Calculated properties

Ba3In2WO9 [Immm]; r2SCAN; hole mass (along a): 0.44 m_e; hole mass (along c): 18 m_e; hole mass (along b): 48 m_e
SnGaBaH [#156], at a temperature of 600 K; r2SCAN; cubic forces at classical thermal displacements percent of harmonic: 30; tunnelling percent of conductivity: 3